First-principles data

compound  space group  method  result
CsK2AgBr4  Cmcm, No. 63  r²SCAN+rVV10  mean Bader charge (Cs) 0.85 e; mean Bader charge (K) 0.84 e; mean Bader charge (Ag) 0.43 e; mean Bader charge (Br) -0.74 e
Tl3Ac2ScSe6  C2/m, No. 12  r²SCAN+rVV10  mean Bader charge (Tl) 0.55 e; mean Bader charge (Sc) 1.82 e; mean Bader charge (Ac) 1.98 e; mean Bader charge (Se) -1.24 e